Simulation summary

r²SCAN gives a (110)-oriented GaCrCo<sub>2</sub> surface in Fm-3m (terminated by GaCrCo2 over GaCrCo2) a vertical relaxation of surface chromium (negative towards the centre of the slab) of -0.06 Å, a vertical relaxation of surface gallium (negative towards the centre of the slab) of -0.01 Å and a vertical relaxation of surface cobalt (negative towards the centre of the slab) of 0.04 Å.
r2SCAN+rVV10 gives a (101)-oriented Bi<sub>2</sub>Sc<sub>2</sub>Ba<sub>2</sub>S surface in I4/mmm (terminated by half a plane of ScS over Ba) a vertical relaxation of surface scandium (negative towards the centre of the slab) of -0.41 Å and a vertical relaxation of surface sulfur (negative towards the centre of the slab) of 0.17 Å.
r²SCAN gives the (10-11) surface of MgRhF6 in R-3 (ending in half a plane of Mg over F) a vertical relaxation of surface magnesium (negative towards the centre of the slab) of -1.35 Å.
r²SCAN gives a (100)-oriented Pr<sub>4</sub>Na<sub>2</sub>O<sub>2</sub>Cl<sub>9</sub> surface in P2<sub>1</sub>/m (terminated by 4 Cl over 2 Na) a vertical relaxation of surface chlorine (negative towards the centre of the slab) of 0.02 Å.